Calculated properties

Zn3MgO4 (P3m1, #156) / DFT (PBE) / unit cell volume 98.77 Å³ / number of formula units Z 1
fcc Ca (Fm-3m) / DFT-LDA / unit cell volume 152.0 Å³ / number of atoms in the cell 4
AlGaIn2Sb4 (Fmm2, #42) / vdW-DF / unit cell volume (64 atoms) 2260 Å³
Ni2LaMgP2 (P-3m1, #164) / PET-OMat-S (machine-learned potential) / unit cell volume 96.36 Å³ / number of atoms in the cell 6
Mo19Si5B16 (P-4m2, #115) / DFT (r2SCAN) / unit cell volume (Z = 2) 872.8 Å³
ZnAg3La2 (Cm, #8) / DFT (r2SCAN) / unit cell volume (12 atoms) 285.3 Å³ / volume per atom 23.77 Å³
Rh6MoSi (P4/mmm, #123) / DFT (PBEsol) / unit cell volume (8 atoms) 107.8 Å³
Zr5Fe4Rh (P4/mmm) / SevenNet-l3i5 (machine-learned potential) / unit cell volume (Z = 1) 164.0 Å³